Simulation summary

LaRuPd2Ga4 [R-3m] was studied in r2SCAN, where its shear modulus G equals 52.4 GPa, its Young's modulus equals 136 GPa, its lateral contraction ratio ν equals 0.30, its calculated density equals 8.55 g/cm³, its B equals 109 GPa and its elastic anisotropy (universal index) equals 1.1.
Within r2SCAN, C3Hf2Zr [Pnma, No. 62] is found to have a shear modulus G of 187 GPa, a Young's modulus of 446 GPa, a lateral contraction ratio ν of 0.19, a calculated density of 10.6 g/cm³, a B of 241 GPa and an elastic anisotropy (universal index) of 0.01.
Within r2SCAN+rVV10, Mg2Cu2SnGe [P-4m2] is found to have a shear modulus G of 38 GPa and a Young's modulus of 99 GPa.
Within r2SCAN, CrTiO3 [R3c] is found to have a shear modulus G of 99.8 GPa and a Young's modulus of 261 GPa.